formula, space group, functional, result
VWC, P3m1, r2SCAN meta-GGA, bare plasma frequency ωpl 5.51 eV; r.m.s. Fermi speed 5.47 ×10⁵ m/s; ρλ 9.19 ×10⁻¹⁶ Ω m²; lowest free-carrier plasma energy 5.22 eV; max. plasma freq. 6.05 eV; figure of merit ρλ along the optimal transport axis 7.85 ×10⁻¹⁶ Ω m²
Mg2Pd2Pt4B, I4/mmm, r2SCAN meta-GGA, average Mg Bader charge 1.65 e; average Pd Bader charge -0.36 e; average Pt Bader charge -0.76 e; average B Bader charge 0.48 e